DFT results

PET-MAD-S 1.6+D3(BJ) (machine-learned potential) gives Sc₂Cl₂I₃Br (space group No. 1) a unit cell volume of 274.6 Å³ and a number of formula units Z of 1. DFT-PBEsol gives TiNbTaC3 (space group Imm2) a unit cell volume (12 atoms) of 127.7 Å³. optB88-vdW gives KSi₂P₃ (space group No. 15) a unit cell volume (96 atoms) of 2178 Å³. DFT-PBE gives WRuO₄ (space group No. 65) a unit cell volume of 133.3 Å³ and a number of atoms in the cell of 12. HISS gives LiCuIn₂Te₄ (space group No. 82) a unit cell volume of 501.2 Å³ and a number of formula units Z of 2. MACE-MPA-0 (machine-learned potential) predicts that stannite-type copper manganese tin selenide has a unit cell volume of 388.7 Å³ and a number of formula units Z of 2. DFT-PBEsol gives CuAl (space group R-3m) a unit cell volume (hexagonal axes, Z = 3) of 79.72 Å³ and a volume per atom of 13.29 Å³. r²SCAN+rVV10 predicts that Bi₂Ge₇Te₁₀ (space group No. 166) has a unit cell volume (hexagonal axes) of 1618 Å³ and a number of formula units Z of 3. DFT-r2SCAN gives Pt5PbSi (space group P4/mmm) a unit cell volume (Z = 1) of 115.1 Å³ and a volume per atom of 16.45 Å³. r²SCAN+rVV10 predicts that Cs₂AgTaS₄ (space group No. 22) has a unit cell volume of 2019 Å³ and a number of atoms in the cell of 64. r²SCAN+rVV10 gives SnWS4 (space group R3m) a unit cell volume (hexagonal axes) of 364.9 Å³ and a number of formula units Z of 3. DFT-r2SCAN predicts that Ba2CdHfO5 (space group Pmma) has a unit cell volume (18 atoms) of 297.7 Å³ and a volume per atom of 16.54 Å³. DFT-r2SCAN predicts that Sn5Pb2Si3 (space group R3m) has a unit cell volume (hexagonal axes) of 930.0 Å³, a number of formula units Z of 3 and a volume per atom of 31.00 Å³. rev-vdW-DF2 predicts that Laves phase CsBi₂ (space group No. 227) has a unit cell volume of 915.1 Å³ and a number of atoms in the cell of 24. DFT-HSE06 predicts that Li₃Nb₅O₁₄ (space group No. 146) has a unit cell volume (hexagonal axes) of 2237 Å³, a number of formula units Z of 9 and a volume per atom of 11.30 Å³. PET-OMat-S (machine-learned potential) predicts that L12 MgAg₃ has a unit cell volume of 71.80 Å³ and a number of atoms in the cell of 4. Stillinger-Weber (force field) predicts that Cd₃Zn₃S₂Te₄ (space group No. 156) has a unit cell volume (Z = 1) of 333.5 Å³ and a volume per atom of 27.79 Å³. PET-MAD-S 1.6 (machine-learned potential) predicts that WSi (space group No. 38) has a unit cell volume of 59.78 Å³ and a number of atoms in the cell of 4. PBEsol+D3(BJ) gives indium(III) phosphide a unit cell volume of 197.6 Å³ and a number of atoms in the cell of 8. DFT-r2SCAN gives ZrNbC₂ (space group No. 164) a unit cell volume (12 atoms) of 145.3 Å³. DFT-r2SCAN predicts that MnCr₂Se₃S (space group No. 8) has a unit cell volume (Z = 2) of 277.8 Å³. r²SCAN+rVV10 gives Ca₄P₂O (space group No. 122) a unit cell volume (28 atoms) of 620.5 Å³. DFT-PBEsol gives Pd₂PtCu (space group No. 123) a unit cell volume of 55.54 Å³, a number of atoms in the cell of 4 and a volume per atom of 13.88 Å³. r²SCAN+rVV10 predicts that HfTiO (space group No. 156) has a unit cell volume (3 atoms) of 40.91 Å³. rVV10 predicts that xenon (space group No. 225) has a unit cell volume (4 atoms) of 217.6 Å³. DFT-r2SCAN predicts that Nb₅WCo₄ (space group No. 123) has a unit cell volume (10 atoms) of 146.1 Å³. DFT-PBEsol gives ZrRuIrAl (space group No. 216) a unit cell volume of 244.4 Å³ and a number of formula units Z of 4. PET-OMAD-S (machine-learned potential) gives cadmium(II) oxide (space group No. 160) a unit cell volume (hexagonal axes, Z = 9) of 291.5 Å³ and a volume per atom of 16.19 Å³. vdW-DF2 predicts that AuNCO (space group No. 63) has a unit cell volume of 279.1 Å³ and a number of atoms in the cell of 16. r²SCAN+U predicts that CaCu₃Fe₂Sb₂O₁₂ (space group No. 201) has a unit cell volume (Z = 2) of 423.6 Å³. DFT-r2SCAN predicts that In₂Al₂P₃Sb (space group No. 8) has a unit cell volume of 400.4 Å³, a number of formula units Z of 2 and a volume per atom of 25.02 Å³. SevenNet-l3i5 (machine-learned potential) gives TaInSe₂ (space group No. 187) a unit cell volume (4 atoms) of 96.88 Å³.